{"formula": "Ga3AlN2As2", "sg": "Cmm2", "xc": "MACE-MPA-0 (machine-learned potential)", "remark": "doubtful: it relaxed to a cell whose proportions differ from the given one's by over 8%", "unit cell volume [Å³]": 265.7, "number of formula units Z": 2}
{"formula": "In2GaAlAs4", "sg": "R3m, rhombohedral", "xc": "PBE0+SOC", "volume of the unit cell (hexagonal axes) [Å³]": 613.5, "number of formula units Z": 3, "volume per atom [Å³]": 25.56}